Bi2TeO6 in Cmce, Nb on Te's site by r²SCAN, against HSE06's band edges => donor CTL below the CB minimum 2.19 eV, defect acceptor level above the valence band edge 0.65 eV, deepest defect energy level (above the VBM or below the CBM, whichever is closer) 0.65 eV
trigonal Se2S7 in P3_1, As replacing Se by r²SCAN+rVV10, against HSE06's band edges => donor CTL below the CB minimum 2.30 eV, defect acceptor level above the valence band edge 1.83 eV, deepest defect energy level (above the VBM or below the CBM, whichever is closer) 1.15 eV, acceptor-related emission peak energy 1.66 eV, defect capture barrier Eb (classical) 4.04 eV
monoclinic AgMgGaSe3 in Cm, Se vacancy by r²SCAN, against HSE06's band edges => donor CTL below the CB minimum 1.19 eV, deepest defect energy level (above the VBM or below the CBM, whichever is closer) 0.08 eV
zircon-type scandium vanadate, Fe replacing vanadium by r²SCAN, against HSE06's band edges => donor CTL below the CB minimum 2.53 eV, defect acceptor level above the valence band edge 2.26 eV, deepest defect energy level (above the VBM or below the CBM, whichever is closer) 1.90 eV, defect-related photoluminescence (PL) peak energy 1.34 eV, defect capture barrier Eb (classical) 0.48 eV
Cd2TeSe in P-4m2, Tl on Cd's site by r²SCAN+rVV10, against HSE06's band edges => donor CTL below the CB minimum 0.35 eV, deepest defect energy level (above the VBM or below the CBM, whichever is closer) 0.35 eV, defect-related photoluminescence (PL) peak energy 0.62 eV, defect capture barrier Eb (classical) 0.24 eV
cubic indium oxide, Sn replacing In by a hydrogen-like model (on r²SCAN's band mass) (remark: a hydrogen-like estimate) => donor CTL below the CB minimum 0.03 eV, deepest defect energy level (above the VBM or below the CBM, whichever is closer) 0.03 eV
cubic lutetium gallium garnet (Lu3Ga5O12) in Ia-3d, Co in an interstitial position by r²SCAN, against HSE06's band edges => donor CTL below the CB minimum 1.56 eV, deepest defect energy level (above the VBM or below the CBM, whichever is closer) 1.58 eV
tetragonal Mg2SnGeP4 in I-4, Co replacing Ge by r²SCAN, against HSE06's band edges => donor CTL below the CB minimum 1.67 eV, defect acceptor level above the valence band edge 0.90 eV, deepest defect energy level (above the VBM or below the CBM, whichever is closer) 0.95 eV
rutile tin dioxide in P4_2/mnm, N replacing O by r²SCAN, against HSE06's band edges => donor CTL below the CB minimum 2.76 eV, defect acceptor level above the valence band edge 2.57 eV, deepest defect energy level (above the VBM or below the CBM, whichever is closer) 0.27 eV
monoclinic Ba5Ge2N6 in C2/c, Nb replacing Ge by a hydrogen-like model (on r²SCAN's band mass) (remark: a hydrogen-like estimate) => donor CTL below the CB minimum 0.01 eV, deepest defect energy level (above the VBM or below the CBM, whichever is closer) 0.01 eV
stannite copper zinc germanium sulfide in I-42m, Ni replacing Cu by r²SCAN, against HSE06's band edges => donor CTL below the CB minimum 0.97 eV, deepest defect energy level (above the VBM or below the CBM, whichever is closer) 0.67 eV, EA − EV of the dopant 1.48 eV
monoclinic Ag2HgGeTe3S in Cm, Zn in an interstitial position by r²SCAN+rVV10, against HSE06's band edges => donor CTL below the CB minimum 0.20 eV, deepest defect energy level (above the VBM or below the CBM, whichever is closer) 0.20 eV
β′-Mg9Si5, interstitial Mg by r²SCAN, against HSE06's band edges => donor CTL below the CB minimum 0.01 eV, deepest defect energy level (above the VBM or below the CBM, whichever is closer) 0.07 eV
wurtzite AlN in P63mc, C on N's site by r²SCAN, against HSE06's band edges => donor CTL below the CB minimum 4.71 eV, deepest defect energy level (above the VBM or below the CBM, whichever is closer) 1.90 eV, defect acceptor level above the valence band edge 1.90 eV, defect capture barrier Eb (classical) 3.65 eV, acceptor-related emission peak energy 3.06 eV
monoclinic GeNb2O6 in C2/c, Ag replacing Ge by r²SCAN, against HSE06's band edges => donor CTL below the CB minimum 1.94 eV, defect acceptor level above the valence band edge 0.79 eV, deepest defect energy level (above the VBM or below the CBM, whichever is closer) 0.79 eV, defect-related photoluminescence (PL) peak energy 1.18 eV, defect capture barrier Eb (classical) 0.41 eV
orthorhombic KSO2Br in Pmmn, Rh replacing S by r²SCAN+rVV10, against HSE06's band edges => donor CTL below the CB minimum 1.60 eV, defect acceptor level above the valence band edge 2.30 eV, deepest defect energy level (above the VBM or below the CBM, whichever is closer) 1.09 eV